First-principles data

Task: estimate the r2SCAN fit to orders result for high-pressure cubic PdF2 (transition: Néel).
Answer: Curie-Weiss temperature from energy mapping -495 K and magnon bandwidth W from a fit to the energies of magnetic configurations 85 meV

Q: What does r2SCAN+U fit to orders give for LiFeO2 in Pnnm (transition: Néel)?
A: The Curie-Weiss temperature from energy mapping is -819 K, the magnon bandwidth W from a fit to the energies of magnetic configurations is 96 meV and the magnon velocity from energy mapping is 28.8 km/s.

Q: What does r2SCAN fit to orders give for alpha-MnO2 (transition: Néel)?
A: The Curie-Weiss temperature from energy mapping is -162 K, the magnon bandwidth W from a fit to the energies of magnetic configurations is 34 meV and the magnon velocity from energy mapping is 6.3 km/s.
As measured, MnO2 (phase not stated) has a Curie-Weiss temperature of -480 K.

Task: estimate the r2SCAN fit to orders result for Ba2ZrReO6 in Fm-3m (transition: Néel).
Answer: Curie-Weiss temperature from energy mapping -758 K

Q: What does r2SCAN+rVV10 fit to orders give for CsNaNi2F6 in Amm2 (transition: Néel)?
A: The Curie-Weiss temperature from energy mapping is -434 K, the magnon bandwidth W from a fit to the energies of magnetic configurations is 106 meV and the magnon velocity from energy mapping is 36.8 km/s.

Q: What does r2SCAN+rVV10 fit to orders give for RbFe2Te3 in Cmcm (transition: Néel)?
A: The Curie-Weiss temperature from energy mapping is -1338 K, the magnon bandwidth W from a fit to the energies of magnetic configurations is 291 meV and the magnon velocity from energy mapping is 101.5 km/s.

Task: estimate the r2SCAN fit to orders result for Rb2Cr3S4 in Cm (transition: Néel).
Answer: Curie-Weiss temperature from energy mapping -1210 K

Q: What does r2SCAN+U fit to orders give for Sr2Fe2O5 in P4/mmm (transition: Néel)?
A: The Curie-Weiss temperature from energy mapping is -1346 K, the magnon bandwidth W from a fit to the energies of magnetic configurations is 119 meV and the magnon velocity from energy mapping is 40.7 km/s.

Q: What does r2SCAN+U fit to orders give for FeSbOF6 in Cc (transition: Néel)?
A: The Curie-Weiss temperature from energy mapping is -31 K, the magnon bandwidth W from a fit to the energies of magnetic configurations is 2 meV and the magnon velocity from energy mapping is 0.9 km/s.

Q: What does r2SCAN+rVV10 fit to orders give for Nb2VO6 in P4_2/mnm (transition: Néel)?
A: The Curie-Weiss temperature from energy mapping is -41 K.

Q: What does r2SCAN+U+rVV10 fit to orders give for KMnBr3 in I4/mcm (transition: Néel)?
A: The Curie-Weiss temperature from energy mapping is -140 K, the magnon bandwidth W from a fit to the energies of magnetic configurations is 11 meV and the magnon velocity from energy mapping is 5.7 km/s.

Q: What does r2SCAN+U fit to orders give for NiMnTi2O6 in P1 (transition: Curie)?
A: The Curie-Weiss temperature from energy mapping is -48 K.